We ran r²SCAN+U on a (102)-oriented MnRh2O4 surface in Pnma (remark: perhaps lowered by a distortion) and found that its surface energy per unit area is 1.67 J/m².
When a (100)-oriented Y3Ge2 surface in P4/mbm (3.8 Å film) is calculated with r2SCAN, the surface energy per unit area is 1.45 J/m².
We ran r2SCAN on a (11-1)-oriented NbMoO4 surface in P2/c and found that its surface energy per unit area is 1.11 J/m².
When the (110) surface of In4S in I4/m is calculated with r²SCAN+rVV10, the surface energy per unit area is 0.21 J/m².
When a (0001)-oriented hexagonal Mn3Ga surface is calculated with r2SCAN, the surface energy per unit area is 1.39 J/m².
When a (331)-oriented TaFeAs surface in F-43m (no spin) is calculated with r2SCAN (remark: may be polar), the surface energy per unit area is 2.47 J/m².
We ran r²SCAN+rVV10 on a (100)-oriented ordered Hg0.5Cd0.5Te surface in Pna21 and found that its surface energy per unit area is 0.27 J/m².
When a (10-10)-oriented ZnMoN2 surface in P63mc (top layer ZnMoN2, then ZnMoN2) is calculated with r2SCAN, the surface energy per unit area is 2.60 J/m².